Computed values

rVV10 run on BaLa2In2S7 (Pbam) finished: volume of the unit cell (24 atoms) = 605.3 Å³
DFT-r2SCAN run on Ta2Co3Si (P63/mmc) finished: volume of the unit cell (Z = 2) = 149.9 Å³
DFT-r2SCAN run on Cu8Ge (I4/mmm) finished: volume of the unit cell = 213.1 Å³, number of atoms in the cell = 18, volume per atom = 11.84 Å³
DFT-r2SCAN run on lithium metagallate (I-42d) finished: volume of the unit cell (Z = 4) = 171.4 Å³
DFT-PBE run on TlGaSeTe (Ima2) finished: volume of the unit cell (16 atoms) = 482.5 Å³
PET-OMat-S (machine-learned potential) run on CrFe2Ni (P4mm) finished: volume of the unit cell = 44.81 Å³, number of formula units Z = 1, volume per atom = 11.20 Å³
DFT-r2SCAN run on Ti3Hg4B4 (P-3m1) finished: volume of the unit cell (11 atoms) = 155.1 Å³
DFT-r2SCAN run on Pb4SeTe3 (P4/mmm) finished: volume of the unit cell = 268.8 Å³, number of formula units Z = 1
HSE12s run on SrIrSi (P4/nmm) finished: volume of the unit cell (Z = 2) = 146.5 Å³, volume per atom = 24.42 Å³
DFT-r2SCAN run on Rh3Pt2Ni (P3m1) (remark: not the ground state) finished: volume of the unit cell = 84.36 Å³, number of atoms in the cell = 6
MACE-MPA-0 (machine-learned potential) run on Hf3SnO8 (P4/mmm) finished: volume of the unit cell (12 atoms) = 131.4 Å³
DFT-r2SCAN run on SnPb2STe2 (Imm2) finished: volume of the unit cell = 377.6 Å³, number of formula units Z = 2
DFT-r2SCAN run on cobalt metal (Pm-3n) finished: volume of the unit cell (8 atoms) = 87.38 Å³
DFT-r2SCAN run on cotunnite-type zirconium(IV) oxide finished: volume of the unit cell = 121.4 Å³, number of formula units Z = 4, volume per atom = 10.11 Å³
SevenNet-l3i5 (machine-learned potential) run on Ag4Pb2HfSnSe8 (C2) finished: volume of the unit cell (32 atoms) = 1001 Å³
PET-OMAD-S (machine-learned potential) run on Ba3PbSbSe2Br (Immm) finished: volume of the unit cell (16 atoms) = 574.4 Å³
DFT-r2SCAN run on MnInAlTe4 (I-4) finished: volume of the unit cell (Z = 2) = 476.8 Å³, volume per atom = 34.06 Å³
DFT-PBE run on CrFeTe2 (Imm2) finished: volume of the unit cell (Z = 4) = 337.8 Å³
HSE06+D3 run on SbSi3Te6 (R-3) finished: volume of the unit cell (hexagonal axes, 60 atoms) = 1811 Å³
DFT-PBEsol run on Co2Al2GaSi (Imma) finished: volume of the unit cell = 321.8 Å³, number of atoms in the cell = 24
MACE-MPA-0 (machine-learned potential) run on Tl2CdSe2O6 (R-3m) finished: volume of the unit cell (hexagonal axes, 33 atoms) = 591.2 Å³
DFT-r2SCAN run on YZn2In2 (I4/mmm) finished: volume of the unit cell (10 atoms) = 211.3 Å³, volume per atom = 21.13 Å³
PET-OMAD-S (machine-learned potential) run on MgSiSb2 (R-3m) finished: volume of the unit cell (hexagonal axes) = 282.2 Å³, number of atoms in the cell = 12, volume per atom = 23.52 Å³
r²SCAN+D3(BJ) run on In4SeS3 (P1) finished: volume of the unit cell = 196.6 Å³, number of formula units Z = 1, volume per atom = 24.57 Å³